DFT results

La3ScBi2Sb3 (P63/mcm), wavelength: 633, thickness: 10; r2SCAN+rVV10; lowest plasma energy ħω_p over all polarisations: 2.34 eV; principal plasma energy ratio ħω_p,mid/ħω_p,max: 0.42; 633 nm reflectivity: 49 %; −ε1/ε2 at 633 nm: 0.00; L*: 76; a* value: -1
Sb2Se2Te, ultrathin sheet; hybrid DFT (HSE06); computed lowest direct band-gap energy E_dir: 1.274 eV
luzonite-type InGa3P4 (P-43m); DFT (PBEsol); Vickers hardness (empirical model): 6.947 GPa; aggregate compressional wave velocity VP: 5.685 km s⁻¹; aggregate shear-wave velocity VS: 3.249 km s⁻¹; ΘD (elastic): 387.6 K
HfSnO4 (P2/c); rSCAN; me*: 0.44 m_0
HfTaIn5Te (P4/nmm); a learned potential, which relaxed it where DFT didn't; V (MLIP-relaxed): 24.45 Å3/atom; formation energy (MLIP relaxation, no DFT): -0.171 eV per atom; distance to the convex hull for the structure optimised solely with a machine-learnt potential: 72 meV per atom
MnCl3 (manganese trichloride) (Fddd); r2SCAN+U; calculated density: 2.74 g cm⁻³; energy relative to competing phases: -19 meV per atom
TeO2 (tellurium(IV) oxide) (P21/c); PBEsol, of the electrons alone; refractive index: 2.348; birefringence: 0.331 [experiment: TeO2 (P41212): refractive index = 2.27 (at 633 nm); TeO2 (tellurite, Pbca): size of the birefringence = 0.35 (single crystal, at 671 nm)]
Pt4Al (I4/m); DFT (PBE); formation energy: -0.45 eV per atom
ordered NbTe1.5Se0.5 (P3m1); PBE+D3(BJ); computed band-gap energy: 0.00 eV
SrPd2Al2 (I4/mmm); DFT (r2SCAN); magnetic moment: 0.00 μB/atom
KLiTe (P4/nmm), external pressure of 1 GPa; PET-OMat-S (machine-learned potential); direction-averaged lattice contribution to the thermal conductivity at 300 K: 2.649 W m⁻¹ K⁻¹; lattice thermal conductivity κ⊥ (normal to c) at 300 K: 3.172 W m⁻¹ K⁻¹; c-axis phonon thermal conductivity κph at T = 300 K: 1.604 W m⁻¹ K⁻¹; average lattice thermal conductivity of the isotopically pure crystal at 300 K: 2.759 W m⁻¹ K⁻¹
BaLa2Hg6 (P6/mmm); DFT (r2SCAN); calculated density: 10.74 g cm⁻³; cohesive energy (E_coh): 1.97 eV per atom; density of states at the Fermi level: 0.67 per eV per atom